Calculated properties

| compound | space group | system | functional | bulk modulus B0 [GPa] |
|---|---|---|---|---|
| RbTaMoO6 | Imma | - | DFT (r2SCAN) | 122 |
| Ni3SnSe2S2 | C2, No. 5 | - | DFT (r2SCAN) | 59 |
| KUSe3 | Pnma, No. 62 | - | r2SCAN+rVV10 | 26 |
| Cu2ZrSSeTe | C2/m, No. 12 | - | DFT-PBEsol | 45 |
| Hg5ZnS2Te4 | P3m1, No. 156 | on the lattice of Cd5ZnS2Te4 | SOGGA | 52 |
| TiIr2Al5 | I4/mmm, No. 139 | - | MACE-MPA-0 (machine-learned potential) | 142 |
| NaScPb2O6 | R3 | - | MACE-MPA-0 (machine-learned potential) | 95 |
| Ta6NbPd | Cmmm, No. 65 | - | DFT (r2SCAN) | 201 |
| Ta5Nb5C2N3 | P3m1 | - | DFT-PBEsol | 263 |
| Sc10Ge3Si3 | P-62m | - | DFT (r2SCAN) | 92 |
| BiMoO4 | P21/c, No. 14 | - | DFT (r2SCAN) | 78 |
| Co2WGe3 | P-4m2 | - | MACE-MPA-0 (machine-learned potential) | 158 |
| ScZrSe2 | Imm2, No. 44 | - | DFT (r2SCAN) | 104 |
| YCoGa3 | Pm-3m, No. 221 | - | DFT (r2SCAN) | 97 |
| CaBr4 | P-1, No. 2 | - | DFT (r2SCAN) | 16 |
| RhNiTi2Al4 | Imm2, No. 44 | - | DFT-PBEsol | 142 |